Zr$_{2}$FePdBi$_{2}$ (No. 122), (110) face, Zr$_{2}$FePdBi$_{2}$ termination above Zr$_{2}$FePdBi$_{2}$; r²SCAN; E$_{CBM}$ − E$_{SS}$ (lowest unoccupied surface state): 0.47 eV; isotropic part of the surface stress tensor (positive for tension): 1.5 N/m
CuNiO$_{2}$ (No. 12), (11$\bar{2}$) face, O termination above CuNi; r2SCAN+U; E$_{CBM}$ − E$_{SS}$ (lowest unoccupied surface state): 0.53 eV; isotropic part of the surface stress tensor (positive for tension): 3.5 N/m
RbVP2S7 (C2), (10-1) surface, ending in P over S; r2SCAN+rVV10; E$_{CBM}$ − E$_{SS}$ (lowest unoccupied surface state): 0.22 eV; isotropic part of the surface stress tensor (positive for tension): 0.0 N/m
YCuOTe (No. 129), (001) face, half a plane of Cu termination above Te; r²SCAN; E$_{CBM}$ − E$_{SS}$ (lowest unoccupied surface state): 1.18 eV; isotropic part of the surface stress tensor (positive for tension): -2.7 N/m
LiSr$_{3}$SbO$_{6}$ (No. 167), (01$\bar{1}$2) face, half a plane of LiSr termination above O; r²SCAN; E$_{CBM}$ − E$_{SS}$ (lowest unoccupied surface state): 1.15 eV; isotropic part of the surface stress tensor (positive for tension): 0.4 N/m
Gd$_{2}$Cu(SO$_{4}$)$_{2}$(TeO$_{3}$)$_{2}$ (No. 2), (001) face, Gd termination above O; r²SCAN; E$_{CBM}$ − E$_{SS}$ (lowest unoccupied surface state): 0.29 eV; isotropic part of the surface stress tensor (positive for tension): 0.7 N/m
chalcopyrite BeSiAs2 (I-42d), (110) surface, ending in BeSiAs2 over BeSiAs2; r²SCAN; E$_{CBM}$ − E$_{SS}$ (lowest unoccupied surface state): 0.73 eV; isotropic part of the surface stress tensor (positive for tension): 0.7 N/m
SrGa$_{2}$As$_{2}$ (No. 10), (101) face, Sr termination above Ga; r²SCAN; E$_{CBM}$ − E$_{SS}$ (lowest unoccupied surface state): 0.10 eV; isotropic part of the surface stress tensor (positive for tension): -0.2 N/m
Mg4VO5 (I4/m), (110) surface, ending in half a plane of VO over MgO; r2SCAN+U; E$_{CBM}$ − E$_{SS}$ (lowest unoccupied surface state): 1.76 eV; isotropic part of the surface stress tensor (positive for tension): 1.7 N/m